Compound; Symmetry; Method; Hardness parameter κ; BH_max limit [kJ/m³]; Spin magnetization μ₀M [T]
Co1 Pd2; Immm; r2SCAN+SOC; 1.86; 116; 0.76